DFT results

Q: What does GAM give for a neutral Cs vacancy (V_Cs) in Cs2TiBr5I [No. 107] (vs. pure elements, 36 atoms/cell)?
A: The formation energy is 4.1 eV.

Task: estimate the HSE result for a neutral W-on-S antisite defect (W_S) in TaW3S2Se6 [No. 25] (vs. pure elements, 24 atoms/cell) (remark: doubtful: it includes the strain energy of another functional's geometry).
Answer: formation energy 4.8 eV

Q: What does GGA-PBEsol give for a neutral Sc vacancy (site 3 of 3) in Sc3PTe [P-1] (30-atom cell, from the pure elements)?
A: The formation energy is 1.4 eV.

Q: What does r²SCAN give for a neutral interstitial C atom (C_i) in Ba2Rh [No. 164] (supercell of 36 atoms, under barium-rich conditions)?
A: The formation energy is 0.1 eV.

Q: What does DFT-LDA give for a neutral Mo vacancy (V_Mo) (next to 4 S and 2 Te) in ordered MoS1.5Te0.5 [No. 12] (vs. pure elements, 24 atoms/cell) (remark: doubtful: it includes the strain energy of another functional's geometry)?
A: The formation energy is 4.9 eV.

Q: What does rVV10 give for a neutral S vacancy (V_S) (site 5 of 6) in TiMo3S6Te2 [No. 1] (vs. pure elements, 24 atoms/cell) (remark: doubtful: it relaxed to a cell whose proportions differ from the given one's by over 8%)?
A: The formation energy is 3.4 eV.

Q: What does GGA-PBEsol give for a neutral Pt vacancy (V_Pt) (site 1 of 4) in ordered PtGe0.5Si0.5 [No. 26] (vs. pure elements, 32 atoms/cell)?
A: The formation energy is 1.4 eV.

Q: What does GGA-PBEsol give for a neutral Ta-on-W antisite defect (Ta_W) in Ta3W2N5 [No. 187] (vs. pure elements, 40 atoms/cell)?
A: The formation energy is -2.4 eV.

Task: estimate the GGA-PBEsol result for a neutral Gd interstitial in Gd3InO6 [Cmc21] (40-atom cell, from the pure elements).
Answer: formation energy 1.8 eV

Task: estimate the MS-B86bl result for a neutral In vacancy (V_In) in Zr3Au2In [No. 123] (vs. pure elements, 24 atoms/cell) (remark: doubtful: it includes the strain energy of another functional's geometry).
Answer: formation energy 2.9 eV

Q: What does r²SCAN give for a neutral Te vacancy (V_Te) in CuGeAsTe [No. 160] (Te-rich regime)?
A: The formation energy is 1.8 eV.

Q: What does GGA-PBEsol give for a neutral vanadium-on-Zn antisite defect in VZn3Ga3 [No. 166] (vs. pure elements, 28 atoms/cell)?
A: The formation energy is 1.0 eV.

Q: What does r2SCAN+SOC give for a neutral Pt vacancy (V_Pt) in Y2PtSi3 [No. 69] (vs. pure elements, 24 atoms/cell) (remark: doubtful: it includes the strain energy of another functional's geometry)?
A: The formation energy is 3.2 eV.

Q: What does r²SCAN give for a neutral Co-on-In antisite (12-fold site) in HfCoIn5 [P4/mmm] (28-atom cell, from the pure elements)?
A: The formation energy is 0.0 eV.

Q: What does HSE give for a neutral Ca vacancy (V_Ca) in CaFeSbO5 [No. 15] (vs. pure elements, 32 atoms/cell) (remark: doubtful: it includes the strain energy of another functional's geometry)?
A: The formation energy is 10.7 eV.

Q: What does r²SCAN give for a neutral Ti vacancy (V_Ti) in TiBi2 [No. 70] (Ti-rich regime)?
A: The formation energy is 0.9 eV.

Task: estimate the HSE result for a neutral Si vacancy (V_Si) in ScFe4Si2 [No. 136] (vs. pure elements, 28 atoms/cell) (remark: doubtful: it includes the strain energy of another functional's geometry).
Answer: formation energy 1.5 eV

Task: estimate the GGA-PBEsol result for a neutral O interstitial in TaMo3Se4Te4 [Cm] (24-atom cell, from the pure elements) (remark: doubtful: it includes the strain energy of another functional's geometry).
Answer: formation energy -1.5 eV

Task: estimate the GGA-PBEsol result for a neutral vanadium-on-Ta antisite defect in TaVO5 [No. 26] (vs. pure elements, 28 atoms/cell).
Answer: formation energy 1.6 eV

Q: What does r²SCAN give for a neutral Ga vacancy (V_Ga) in Zr6CoGa2 [No. 189] (Ga-rich regime)?
A: The formation energy is 3.3 eV.

Q: What does r²SCAN give for a neutral Nb vacancy (V_Nb) in monoclinic Nb6C5 (Wyckoff 8j, x = 0.24, y = 0.18, z = 0.25, niobium-rich growth)?
A: The formation energy is 4.0 eV.

Task: estimate the r²SCAN result for a neutral Zn vacancy (V_Zn) in ZnCN2 [No. 122] (Zn-rich regime).
Answer: formation energy 5.3 eV

Task: estimate the GGA-PBEsol result for a neutral Al vacancy (V_Al) (site 4 of 5) in Sr2AuAl7 [No. 99] (vs. pure elements, 40 atoms/cell).
Answer: formation energy 1.7 eV

Q: What does r2SCAN+U give for a neutral Fe vacancy in alpha-Fe2O3 [R-3c] (Fe-rich)?
A: The formation energy is 7.2 eV.